mercury titanate (R-3, rhombohedral) by r2SCAN+U+rVV10 → magnetic moment 0.00 μ_B/atom
Al3NiTi12 (P4/mmm, tetragonal) by DFT-r2SCAN → density 4.56 g cm⁻³
MnZnMgO4 (Imma, orthorhombic), evaluated at temperature T = 600 K by r2SCAN+U → phonon frequency below which 50% of the heat is carried 81 cm⁻¹, phonon frequency below which 90% of the heat is carried 280 cm⁻¹
Cd3AsCl3 (Pm) by DFT-PBEsol → Debye temperature Θ_D from the average sound velocity 135.2 K
BaMg3Ga (P21/m) by DFT-r2SCAN → hyperbolic window width 0.00 eV, average interband dielectric loss factor ε″ over the 800–2500 nm band 34
Zn2La2O5 (Pnma, orthorhombic), substitutional F on the O site, position 8d, fractional coordinates 0.21, 0.52, 0.29, growth limit with the lowest E_form for this defect by r2SCAN with HSE06 band edges → defect formation enthalpy with the Fermi energy at midgap 0.72 eV
V2Cs3Br9 (P6_3/mmc, hexagonal) by r2SCAN+U+rVV10 → electric field gradient V_zz at V 7.00 ×10²¹ V/m², η_Q(V) 0.00, magnitude of the V quadrupole coupling constant 8.80 MHz, highest V NQR frequency 1.88 MHz
InAg3Ca4 (Pmm2, orthorhombic) by DFT-r2SCAN → unscreened Drude ħω_p 3.67 eV, minimum Drude plasma frequency over polarization directions 3.01 eV, lowest plasmon energy ħω_pl 10.14 eV, plasmonic quality factor −ε_1/ε_2 at 633 nm 1.0, solar energy absorption of an opaque layer 30 %, luminous transmittance T_lum for a 10 nm thin film 43 %
MgNa6S4 (P6_3mc, hexagonal), interstitial H atom, Δμ at the growth limit of lowest defect ΔH_f by r2SCAN with HSE06 band edges (remark: further charges may be stable) → defect formation enthalpy with the Fermi energy at midgap 1.37 eV
Ni4Cd3Al (I4/mmm) by MACE-MPA-0 (machine-learned potential) → volume per atom 14.6 Å³ per atom
NaEuCoH6 (F-43m) by r2SCAN+U → site-averaged Eu spin moment (incl. induced contributions) 7 μ_B
Ga2Ca3As4 (C2/c, monoclinic) by DFT-r2SCAN → b-axis electron effective mass 0.38 m_0, electron effective mass perpendicular to the bc plane 0.50 m_0, electron effective mass m_e* along the c direction 0.61 m_0